formula & symmetry & functional & remark & result \\
\hline
TaNbMoPd & #216 & mBEEF & - & volume of the unit cell 259.9 Å³; number of atoms in the cell 16 \\
FeS & P63/mmc & r2SCAN & doubtful: a missing or small moment may come from starting with too little spin, or none & cell volume V (4 atoms) 48.88 Å³; volume per atom 12.22 Å³ \\
AuAl & #65 & r²SCAN+D3(BJ) & - & unit cell volume (4 atoms) 65.65 Å³; volume per atom 16.41 Å³ \\
NbIrPb & #216 & rSCAN & - & unit cell volume 247.9 Å³; number of atoms in the cell 12 \\
Li3CuU2S6 & #2 & r2SCAN & - & conventional cell volume 492.5 Å³; number of atoms in the cell 24 \\
calcite (CaCO3) & - & vdW-DF-cx & - & unit cell volume (hexagonal axes) 366.9 Å³; number of formula units Z 6 \\
anatase HfO2 & - & PBE & - & cell volume V (12 atoms) 167.7 Å³ \\
GeO & P4/nmm & rev-vdW-DF2 & - & unit-cell volume (Z = 2) 57.84 Å³ \\